1. HgRuF6 (P-1): DFT (r2SCAN) m_h* (6° from a) 3.4 mₑ, effective hole mass 7° away from the [111] direction 6.9 mₑ, effective hole mass 12° away from the [01−1] direction 23 mₑ
2. hexagonal ZrSi2 (zirconium disilicide) (P6422): hybrid DFT (HSE06) (remark: doubtful: it includes the strain energy of another functional's geometry) E_f -0.55 eV atom⁻¹; vs expt.: ZrSi2 (Cmcm): formation enthalpy -162 kJ/mol, or -0.559 eV/atom
3. Y5Ru4Cu (P4/mmm): DFT (r2SCAN) width of the energy range where the principal components of Re ε differ in sign 0.00 eV, average imaginary part of the interband relative permittivity (800–2500 nm) 27
4. orthorhombic CoRh2Te2Se2 (Imma): DFT (r2SCAN) crystal density 7.865 g/cm3, average nearest-neighbour interatomic distance 2.382 Å, lattice parameter along the a axis 7.349 Å, b lattice parameter 7.442 Å, c-axis lattice parameter 10.47 Å, mean bond length between the Te site and its 4 nearest neighbours 2.572 Å